| Formula | Symmetry | Theory | Principal component of the electric field gradient at the tin site [×10²¹ V/m²] | η_Q(Sn) | Principal component of the electric field gradient at the oxygen site [×10²¹ V/m²] | η_Q(O) | Modulus of the oxygen nuclear quadrupole coupling e²Qq/h [MHz] | Maximum oxygen nuclear quadrupole resonance (NQR) frequency [MHz] |
|---|---|---|---|---|---|---|---|---|
| SnTl8O6 | R-3 | r2SCAN+rVV10 | -4.35 | 0.00 | 3.18 | 0.65 | 1.97 | 0.552 |